Calculated properties

At the RPA+ on HSE06's orbitals level, Sn diffusing interstitially in GaP (charge state +2) shows a migration barrier in all three dimensions of 1.26 eV.
According to r2SCAN with HSE06 band edges, substitutional Si on the Ga site (SiGa) in Ga$_{6}$Sr$_{5}$O$_{14}$ (#14) (4e site at (0.39, 0.06, 0.21), most favorable growth conditions for the defect) has a defect formation energy at the valence band maximum (q = +1) of -2.62 eV and a defect formation energy at the valence band maximum (q = 0) of 2.10 eV.
At the r2SCAN+rVV10 level, BiPtNi (#164) shows a layer thickness between outermost atomic planes of 5.43 Å, a single-layer strain on separation from the parent crystal of 0.0 %, a bulk layer spacing d of 8.30 Å and a closest atomic contact between neighboring layers of 3.68 Å.
At the r2SCAN level, Sc2Zn3Ga3 (Pmmm) shows an interband ε$_{2}$ at 3 eV of 14 and an interband ε$_{2}$ at 5 eV of 11.
According to r2SCAN, BaGe$_{2}$F$_{6}$(110) (#15) (terminated by F over Ba) has a surface formation energy of 0.28 J/m^2.
At the r2SCAN level, InCuPtPd (#216) shows a shortest Pd–Cu distance of 2.71 Å and a shortest Pt–In distance of 2.71 Å.
According to HSE06, a F interstitial defect (F$_\text{i}$) in GaO glass (atomic ratio Ga:O = 40:60) (averaged over sites, E$_{F}$ = E$_{VBM}$, relative to F$_{2}$ molecules) (remark: this method failed its lab check; a learned potential made the glass) has a formation energy for q = 0 of -0.57 eV and a formation energy for q = -1 of 0.46 eV.
According to r2SCAN+U, TiNa$_{2}$F$_{5}$ (#14) has a formation energy relative to the convex hull of 8 meV atom⁻¹ and a crystal density of 3.00 g/cc.
At the r2SCAN+DMFT at 600 K with a fixed double counting level, CoFe$_{3}$Li$_{4}$As$_{4}$ (#111) shows a percentage of magnetic-ion-derived states at the poorer edge of the DMFT gap E$_{g}$, reported as 0 if E$_{g}$ is zero or set by a wide band of 0.00 %.
According to r2SCAN, the Be$_{4}$B/3C-SiC(110) interface has an interface energy of 2.36 J/m^2.
At the r2SCAN+rVV10 level, VTa$_{2}$Se$_{2}$S$_{4}$ (#160) shows a Ta-5d N(E$_{F}$) per eV per Ta atom of 1.16, a V-3d N(E$_{F}$) per eV per V atom of 0.078, a Se-4p N(E$_{F}$) per eV per Se atom of 0.019 and a S-3p N(E$_{F}$) per eV per S atom of 0.16.
At the r2SCAN level, CrFe4Pt (F-43m) shows a stiffness matrix element C$_{11}$ of 255 GPa, a stiffness matrix element C$_{12}$ of 116 GPa and a stiffness matrix element C$_{44}$ of 120 GPa.